Formula & Symmetry & System & Theory & Remark & Result & experimental value \\
\hline
tetragonal Cu₆TiVSe₈ & #115 & - & r2SCAN & - & compression modulus 36 GPa & - \\
Ti3GeC2 & P63/mmc & - & rVV10 & - & net spin moment 0.00 μ_B/atom & - \\
cubic spinel zinc indate & - & p-type transport & r2SCAN+SOC & The holes are so heavy that they may hop rather than move in bands, which the calculation assumes & peak thermoelectric power factor per relaxation time at room temperature 36 ×10¹⁰ W/(m K² s); peak thermoelectric power factor per relaxation time at 600 K 42 ×10¹⁰ W/(m K² s); peak thermoelectric power factor per relaxation time at 900 K 47 ×10¹⁰ W/(m K² s) & - \\
orthorhombic BaCoO₂Cl & #63 & - & r2SCAN+U & - & energy offset ΔE to the next same-spin valence band 0.71 eV & - \\
monoclinic Mn₅O₈ & #12 & - & r2SCAN+U & - & hull distance 0.0 meV per atom; ρ_calc 4.89 g/cm^3 & density 4.85 g/cm³ (monoclinic, 293 K) \\
tetragonal lithium tellurate (Li₂TeO₄) & #91 & at 600 K & r2SCAN & - & κL along a 2.2 W/m·K; LTC along the b-axis 2.2 W/m·K; κph ∥ c 2.2 W/m·K & - \\
tetragonal SrMnAs & #129 & at 4.5 GPa & HSE06 & doubtful: it relaxed to a cell whose proportions differ from the given one's by over 8% & calculated Eg 0.00 eV & - \\
tetragonal Nb₅Pd₄As₄ & #87 & - & r2SCAN & - & C16 4.4 GPa & - \\
tetragonal CrTaNbO₆ & #102 & - & r2SCAN+SOC & - & MAE density 0.15 MJ/m³; magnetic anisotropy ΔE 0.047 meV per magnetic atom & - \\
monoclinic Ca₂MnPaO₆ & #14 & - & r2SCAN+U & - & net spin moment 0.00 μ_B/atom & - \\
inverse perovskite Ti₃InC & - & - & r2SCAN & - & critical temperature for superconductivity with Coulomb parameter μ* = 0.10 0.00 K; critical temperature for superconductivity with Coulomb parameter μ* = 0.16 0.00 K & - \\
orthorhombic YScCu₁₀ & #47 & - & r2SCAN & - & calculated Eg 0.00 eV & - \\
yavapaiite-type BaSn(PO₄)₂ & - & neutral P vacancy (V_P), P-rich & r2SCAN & - & unrelaxed E_form 16.69 eV; ΔM_tot 1 Bohr magnetons & - \\
tetragonal BaTiCuAs₂ & #119 & single phosphorus impurity atom & r2SCAN & it replaces As; with a chemical potential of -0.74 eV for the replaced atom & ΔH_sol (elemental solute reference) -0.93 eV & - \\
cubic PtSi₂ & #225 & - & PBEsol & - & heat of formation -0.48 eV/atom & - \\
trigonal KTlSnF₆ & #163 & - & r2SCAN shifted to the HSE06 gap & - & static refractive index n(0) 1.52; ion-clamped dielectric constant 2.30; index of refraction at 589 nm 1.53; optical anisotropy Δn in the long-wavelength limit 0.008; birefringence (λ = 589 nm) 0.007; V-number 42 & - \\
cubic W₇Mo & #229 & - & r2SCAN & - & αV/3 at room temperature 4.3 ppm/K; mean αL (300–1000 K) 4.6 ppm/K; direction-averaged linear thermal expansivity at room temperature from a full quasi-harmonic calculation 4.4 ppm/K; mode-averaged Grüneisen parameter ⟨γ⟩ at room temperature 1.63; isochoric temperature derivative of pressure at room temperature 4.1 MPa/K; zero-point lattice expansion ΔV/V 0.17 % of volume & - \\
trigonal Pt₂Al₃(0001) slab & #164 & Al-terminated, with Pt beneath & r2SCAN & - & isotropic surface stress f (tensile positive) 2.1 N/m & - \\
hexagonal Ni₂Te & #194 & - & LDA & doubtful: it includes the strain energy of another functional's geometry & heat of formation 0.01 eV/atom & - \\
orthorhombic MgSnAsP & #24 & C replacing As (C_As) & HSE06 & further charges may be stable & (+1/-1) thermodynamic transition level above the valence band edge 0.13 eV; (+1/-1) thermodynamic transition level below the conduction band edge 1.58 eV & - \\
hexagonal Ba₅Al₅Si & #187 & La replacing Ba (La_Ba) (5-fold site), 1 in 15 & r2SCAN & - & energy of substitution -0.48 eV & - \\
tetragonal Gd₂Cu₂S₅ & #84 & - & HSE06 & - & net spin moment 1.35 μ_B/atom & - \\
tetragonal YZrGe & #129 & - & r2SCAN & - & atomic volume 23.2 Å^3/atom & - \\
orthorhombic La₃RhPd₂ & #65 & - & r2SCAN & - & palladium 4d occupation number per atom 9.3; DOS-weighted average of E − EF over occupied Pd 4d states -3.29 eV & - \\